Computed values

Within r2SCAN meta-GGA, MgZn6Ga8 [R-3, rhombohedral] is found to have a volume of 18.0 Å³ per atom.